DFT results

At the r2SCAN level, MnRuAl3 (space group #156) shows a total magnetic moment of 4.04 μB/formula unit.
At the r2SCAN+U level, FePtInO5 (space group #9) shows a total magnetic moment of 0.00 μB/formula unit.
At the r2SCAN+U level, Cs2KMnF6 (space group #139) shows a total magnetic moment of 4.0 μB/formula unit.
According to mTASK, Ni3Al (space group #194) (remark: other calculations of this phase find no net moment) has a total magnetic moment of 1.13 μB/formula unit.
At the PBE+U level, Fe4AlGaO8 (space group #216) (remark: another spin order may be lower) shows a total magnetic moment of 18.00 μB/formula unit.
At the r2SCANh level, antifluorite Na2S (space group #225) shows a total magnetic moment of 0.00 μB/formula unit.
According to PBE+U, Rb2Li3MnO4 (space group Ibam) (remark: another spin order may be lower) has a total magnetic moment of 4.0 μB/formula unit.
According to r2SCAN, WB3 (space group #164) has a total magnetic moment of 0.00 μB/formula unit.
At the PBEsol+SOC level, EuCuOSe (space group #129) shows a total magnetic moment of 6.09 μB/formula unit.
At the HSE06 level, PuPt3 (space group P4/mmm) (remark: not the ground state) shows a total magnetic moment of 0.00 μB/formula unit.
According to r2SCAN, Sb4Te3Se3 (space group #8) has a total magnetic moment of 0.00 μB/formula unit.
At the HSE06 level, NiCu3 (space group P-6m2) (remark: doubtful: the run may have ended in a false, metastable or unconverged electronic or spin state; other calculations of this phase find no net moment) shows a total magnetic moment of 0.55 μB/formula unit.
According to r2SCAN, Ac2NiMnO6 (space group R-3) has a total magnetic moment of 5.0 μB/formula unit.
At the r2SCAN+U level, NiCoGeO4 (space group #74) (remark: the magnetic order is undecided) shows a total magnetic moment of 0.00 μB/formula unit.
According to r2SCAN+U, CoVO3 (space group #63) has a total magnetic moment of 4.0 μB/formula unit.
According to r2SCAN, LiNiFe4O8 (space group #160) has a total magnetic moment of 11.00 μB/formula unit.